{"compound": "Zn₂FeScO₅ (zinc iron scandium oxide)", "space_group": "Pmc2₁, No. 26", "method": "r2SCAN+U", "volume of the conventional unit cell (Z = 8) [Å³]": 833.0}
{"compound": "NbMo₃S₈ (niobium molybdenum sulfide)", "space_group": "Pmm2, No. 25", "method": "PBE+D3(BJ)", "volume of the unit cell [Å³]": 209.8, "number of formula units Z": 1, "volume per atom [Å³]": 17.49}